Calculated properties

r2SCAN+U with the gap of HSE06, with independent particles predicts that VMoO5F [P-1] has an imaginary refractive index k of the film at 248 nm of 1.47 and a film n at 248 nm of 2.72.